Calculated properties

Task: estimate the r²SCAN+rVV10 result for ZrPd2 (Fddd).
Answer: density of states within about 0.2 eV of the Fermi energy 0.321 states/eV per atom

Q: What does r2SCAN give for a (111) film of ThPb3 (about 11 Å thick, with Sn for the outermost Pb)?
A: The density of states within about 0.2 eV of the Fermi energy is 0.767 states/eV per atom.